compound, symmetry, functional, width of hyperbolic range [eV], mean interband ε2 from 800 to 2500 nm
BaMgIn3, I4mm, r2SCAN, 0.00, 34
NbV2Mo, Pmma, r2SCAN, 0.00, 54